DFT results

crystal, symmetry, theory, remark, total magnetic moment [μB/formula unit]
Zr5Co2, "C2/c, no. 15", r2SCAN meta-GGA, -, 0.00
NiCu, C2/m, r2SCAN meta-GGA, -, 0.40
FeS, "P321, no. 150", r2SCAN meta-GGA, -, 0.00
Tb2CdTl3, "Cmmm, no. 65", DFT (PBEsol), 4f moments left out, 0.00
NaNbSi2O7·3H2O, "P1, no. 1", r2SCAN meta-GGA, -, 0.00
β-As2Te3, -, r2SCAN+D4, -, 0.00
Tl3Mn2SnF9, "P-3m1, no. 164", r2SCAN+U, -, 0.00
(NH4)3CsSn4F12, "P1, no. 1", r2SCAN meta-GGA, -, 0.00
BaCoSeSO8, "Cm, no. 8", PBEsol+SOC, another spin order may be lower, 3.00
PbCrO4, "Cmmm, no. 65", vdW-DF-cx, another spin order may be lower, 2.00
Co2Pt2SiGe, "P-6m2, no. 187", DFT-LDA, another spin order may be lower, 0.70
6H-Ba3FeRu2O9, -, r2SCAN+U, -, 0.00
BaY2O2, "I4/mmm, no. 139", r2SCAN+rVV10, -, 0.00
Hf3Co3Ge2Si, "P-62m, no. 189", DFT-LDA, doubtful, 0.00
CeTiO4, "P21/c, no. 14", r2SCAN meta-GGA, -, 0.00
DyPo, "R-3m, no. 166", SCAN+rVV10, -, 0.00